Simulation summary

| crystal | symmetry | case | method | remark | result |
|---|---|---|---|---|---|
| SnSi7 | Pmm2 | at 0.5 GPa | LAK | - | average volume per atom 22 A^3/atom |
| platinum bismuth telluride (Pt₃Bi₄Te₂) | #157 | - | r2SCAN+rVV10 | - | Vzz(Te) -4.66 ×10²¹ V/m²; Te quadrupolar asymmetry parameter ηQ 0.00 |
| palladium copper antimonide (Pd₈CuSb₂) | #71 | - | DFT (r2SCAN) | - | average net Bader charge per Pd atom -0.20 e; average net Bader charge per Cu atom 0.25 e; average net Bader charge per Sb atom 0.69 e |
| yttrium(III) sulfide | #62 | conduction electrons | r2SCAN + SOC | The undoped crystal's own electrons and holes change the coefficient by 10 μV/K or more up to 10¹⁸ per cm³ at 900 K, and the second set's often at heavier doping and lower temperature too. Those values hang on the gap, and on giving electrons and holes the same relaxation time. r2SCAN usually makes a gap too narrow. HSE06 gives these bands a gap of 1.44 eV | maximum PF/τ at room temperature 2.9 ×10¹⁰ W/(m K² s); maximum PF/τ at 600 K 8.1 ×10¹⁰ W/(m K² s); maximum PF/τ at 900 K 14 ×10¹⁰ W/(m K² s) |
| InGa6N4As3 | R3m | - | HLE17 | - | N(E) within ~0.4 eV of EF 0.095 states/eV per atom |
| strontium magnesium iron hydride (SrMg₂FeH₈) | #164 | conduction electrons | r2SCAN + SOC | - | maximum PF/τ at room temperature 12 ×10¹⁰ W/(m K² s); maximum PF/τ at 600 K 33 ×10¹⁰ W/(m K² s); maximum PF/τ at 900 K 55 ×10¹⁰ W/(m K² s) |
| barium strontium tungsten oxide (Ba₂SrWO₆) | #12 | - | r2SCAN shifted to the HSE06 gap | - | direct absorption onset at α = 1 μm⁻¹ 4.79 eV; calculated absorption onset relative to the band gap 0.47 eV; direct absorption onset at α = 10 μm⁻¹ 4.98 eV; linear absorption coefficient (direct transitions, 589 nm) 0.00 per μm; ideal solar cell efficiency for a 0.5 μm thick absorber with direct absorption only 0.0 % |
| magnesium hafnium nitride (MgHf₃N₄) | #221 | - | DFT (r2SCAN) | - | rigidity modulus 191 GPa; elastic modulus 461 GPa |